r2SCAN+U run on CdSnVF₆ in P3̄1c finished: net moment = 0.33 μB per atom